r²SCAN+rVV10 gives Ga3CsTe4 [Pbam] a calculated band-gap energy of 1.00 eV.
r²SCAN+rVV10 gives Al5Ga2P4Sb3 [R3m] a calculated band-gap energy of 0.18 eV.
HISS predicts that Al4Pt4VTa3 [P-43m] has a calculated band-gap energy of 1.37 eV.
HSE06 gives Li6MgSn2 [Pnnm] a calculated band-gap energy of 0.00 eV.
LDA gives Ba3SSe2 [P-3m1] a calculated band-gap energy of 1.80 eV.
an optimally tuned hybrid with spin-orbit coupling predicts that Zn2Si2As3P [C2] has a calculated band-gap energy of 1.84 eV.
r²SCAN+rVV10 gives CH6N5NaO3 [C2/c] a calculated band-gap energy of 3.93 eV.
r²SCAN+rVV10 gives NbTeI [R3m] a calculated band-gap energy of 0.54 eV.
HSE06 gives Sn2(SO4)F2·H2O [P21/c] a calculated band-gap energy of 4.82 eV.
PBEsol predicts that CrRuPt4 [Pmmm] has a calculated band-gap energy of 0.00 eV.
PBEsol gives CuRuZr4 [Cmmm] (+1% biaxial strain in the (100) plane) a calculated band-gap energy of 0.00 eV.
HSE06 gives C14H14O2Se2 [P-1] a calculated band-gap energy of 3.37 eV.